{"compound": "hafnium silicon telluride", "space_group": "#129", "method": "HSE06 with spin–orbit coupling", "undoped Seebeck coefficient at 600 K [μV/K]": -4, "undoped Seebeck coefficient at 900 K [μV/K]": -3}
{"compound": "Cu2ScGaO4", "space_group": "P-3m1", "method": "r2SCAN with spin–orbit coupling", "remark": "The undoped crystal's own electrons and holes change the coefficient by 10 μV/K or more up to 10¹⁸ per cm³ at 900 K, and the second set's often at heavier doping and lower temperature too. Those values hang on the gap, and on giving electrons and holes the same relaxation time. r2SCAN usually makes a gap too narrow. HSE06 gives these bands a gap of 2.50 eV", "undoped Seebeck coefficient at 900 K [μV/K]": -443}
{"compound": "La₂O₅Pd₂", "space_group": "#84", "method": "r2SCAN with spin–orbit coupling", "remark": "The undoped crystal's own electrons and holes change the coefficient by 10 μV/K or more up to 10¹⁸ per cm³ at 900 K, and the second set's often at heavier doping and lower temperature too. Those values hang on the gap, and on giving electrons and holes the same relaxation time. r2SCAN usually makes a gap too narrow. HSE06 gives these bands a gap of 2.84 eV; The holes are so heavy that they may hop rather than move in bands, which the calculation assumes", "Seebeck coefficient along a at zero doping and T = 900 K [μV/K]": -638, "S_c (undoped, 900 K) [μV/K]": -637}
{"compound": "BeLiSb", "space_group": "#186", "method": "r2SCAN with spin–orbit coupling", "remark": "The undoped crystal's own electrons and holes change the coefficient by 10 μV/K or more up to 10¹⁸ per cm³ at 900 K, and the second set's often at heavier doping and lower temperature too. Those values hang on the gap, and on giving electrons and holes the same relaxation time. r2SCAN usually makes a gap too narrow. HSE06 gives these bands a gap of 1.12 eV", "undoped Seebeck coefficient at 600 K [μV/K]": -19, "undoped Seebeck coefficient at 900 K [μV/K]": -53}
{"compound": "La₂STe₂", "space_group": "#36", "method": "HSE06 with spin–orbit coupling", "undoped Seebeck coefficient at 900 K [μV/K]": -523}
{"compound": "Nd2Ti2O5S2", "space_group": "I4/mmm", "method": "r2SCAN with spin–orbit coupling", "remark": "The undoped crystal's own electrons and holes change the coefficient by 10 μV/K or more up to 10¹⁸ per cm³ at 900 K, and the second set's often at heavier doping and lower temperature too. Those values hang on the gap, and on giving electrons and holes the same relaxation time. r2SCAN usually makes a gap too narrow. In the DFT code and without spin-orbit coupling, HSE06 gives these bands a gap of 2.02 eV", "Seebeck coefficient along a at zero doping and T = 600 K [μV/K]": 8, "Seebeck coefficient along a at zero doping and T = 900 K [μV/K]": -70, "S_c (undoped, 600 K) [μV/K]": 1334, "S_c (undoped, 900 K) [μV/K]": 919}
{"compound": "CaCu₂F₈", "space_group": "#97", "method": "r2SCAN with spin–orbit coupling", "remark": "The undoped crystal's own electrons and holes change the coefficient by 10 μV/K or more up to 10¹⁸ per cm³ at 900 K, and the second set's often at heavier doping and lower temperature too. Those values hang on the gap, and on giving electrons and holes the same relaxation time. r2SCAN usually makes a gap too narrow. HSE06 gives these bands a gap of 3.84 eV; The holes are so heavy that they may hop rather than move in bands, which the calculation assumes", "undoped Seebeck coefficient at 900 K [μV/K]": -379}
{"compound": "CuLuSn", "space_group": "#186", "method": "r2SCAN with spin–orbit coupling", "remark": "The undoped crystal's own electrons and holes change the coefficient by 10 μV/K or more up to 10²¹ per cm³ at 300 K, up to 10²¹ at 600 K and up to 10²¹ at 900 K, and the second set's often at heavier doping and lower temperature too. Those values, of which some even have their sign reversed, hang on the overlap, and on giving electrons and holes the same relaxation time. r2SCAN can close a real gap. HSE06 gives these bands no gap", "Seebeck coefficient along a at zero doping and T = 300 K [μV/K]": -11, "Seebeck coefficient along a at zero doping and T = 600 K [μV/K]": -22, "Seebeck coefficient along a at zero doping and T = 900 K [μV/K]": -31, "S_c (undoped, 300 K) [μV/K]": -10, "S_c (undoped, 600 K) [μV/K]": -17, "S_c (undoped, 900 K) [μV/K]": -20}
{"compound": "ordered Hg₀.₅Zn₀.₅Se", "space_group": "#8", "method": "HSE06 with spin–orbit coupling", "undoped Seebeck coefficient at 600 K [μV/K]": -533, "undoped Seebeck coefficient at 900 K [μV/K]": -358}
{"compound": "orthorhombic inverse perovskite Ca₃GeO", "space_group": "#62", "method": "r2SCAN with spin–orbit coupling", "remark": "The undoped crystal's own electrons and holes change the coefficient by 10 μV/K or more up to 10¹⁸ per cm³ at 600 K and up to 10¹⁹ at 900 K, and the second set's often at heavier doping and lower temperature too. Those values hang on the gap, and on giving electrons and holes the same relaxation time. r2SCAN usually makes a gap too narrow. HSE06 gives these bands a gap of 0.65 eV", "S_c (undoped, 600 K) [μV/K]": 19, "S_c (undoped, 900 K) [μV/K]": 33}
{"compound": "AuGa₅Te₈", "space_group": "#5", "method": "r2SCAN with spin–orbit coupling", "remark": "The undoped crystal's own electrons and holes change the coefficient by 10 μV/K or more up to 10¹⁸ per cm³ at 300 K, up to 10¹⁹ at 600 K and up to 10²⁰ at 900 K, and the second set's often at heavier doping and lower temperature too. Those values, of which some even have their sign reversed, hang on the gap, and on giving electrons and holes the same relaxation time. r2SCAN usually makes a gap too narrow. HSE06 gives these bands a gap of 0.44 eV", "undoped Seebeck coefficient at 300 K [μV/K]": -118, "undoped Seebeck coefficient at 600 K [μV/K]": -96, "undoped Seebeck coefficient at 900 K [μV/K]": -85}
{"compound": "O₄RhSb", "space_group": "#109", "method": "r2SCAN with spin–orbit coupling", "remark": "The undoped crystal's own electrons and holes change the coefficient by 10 μV/K or more up to 10¹⁸ per cm³ at 600 K and up to 10²⁰ at 900 K, and the second set's often at heavier doping and lower temperature too. Those values, of which some even have their sign reversed, hang on the gap, and on giving electrons and holes the same relaxation time. r2SCAN usually makes a gap too narrow. HSE06 gives these bands a gap of 1.98 eV", "undoped Seebeck coefficient at 600 K [μV/K]": -530, "undoped Seebeck coefficient at 900 K [μV/K]": -384}
{"compound": "fcc scandium(III) hydride", "method": "r2SCAN with spin–orbit coupling", "remark": "The undoped crystal's own electrons and holes change the coefficient by 10 μV/K or more up to 10²¹ per cm³ at 300 K, up to 10²¹ at 600 K and up to 10²¹ at 900 K, and the second set's often at heavier doping and lower temperature too. Those values, of which some even have their sign reversed, hang on the overlap, and on giving electrons and holes the same relaxation time. r2SCAN can close a real gap. HSE06 gives these bands no gap", "undoped Seebeck coefficient at 300 K [μV/K]": -7, "undoped Seebeck coefficient at 600 K [μV/K]": -9, "undoped Seebeck coefficient at 900 K [μV/K]": -8}
{"compound": "SrNi2S4", "space_group": "P21/m", "method": "r2SCAN with spin–orbit coupling", "remark": "The undoped crystal's own electrons and holes change the coefficient by 10 μV/K or more up to 10¹⁹ per cm³ at 600 K and up to 10²⁰ at 900 K, and the second set's often at heavier doping and lower temperature too. Those values, of which some even have their sign reversed, hang on the gap, and on giving electrons and holes the same relaxation time. r2SCAN usually makes a gap too narrow", "undoped Seebeck coefficient at 600 K [μV/K]": -473, "undoped Seebeck coefficient at 900 K [μV/K]": -353}
{"compound": "TaCoGe", "space_group": "Pnma", "method": "r2SCAN with spin–orbit coupling", "remark": "The undoped crystal's own electrons and holes change the coefficient by 10 μV/K or more up to 10²¹ per cm³ at 300 K, up to 10²¹ at 600 K and up to 10²¹ at 900 K, and the second set's often at heavier doping and lower temperature too. Those values, of which some even have their sign reversed, hang on the overlap, and on giving electrons and holes the same relaxation time. HSE06 gives these bands no gap", "undoped Seebeck coefficient at 300 K [μV/K]": 5, "undoped Seebeck coefficient at 600 K [μV/K]": -9, "undoped Seebeck coefficient at 900 K [μV/K]": -13}
{"compound": "Cd2TeS", "space_group": "P-4m2", "method": "HSE06 with spin–orbit coupling", "undoped Seebeck coefficient at 600 K [μV/K]": -612, "undoped Seebeck coefficient at 900 K [μV/K]": -426}